r2SCAN+rVV10 gives monoclinic C18H18Cl2N2 in #14 a mean Bader charge (C) of 0.12 e, a mean Bader charge (H) of 0.05 e, a mean Bader charge (N) of -1.30 e and a mean Bader charge (Cl) of -0.28 e.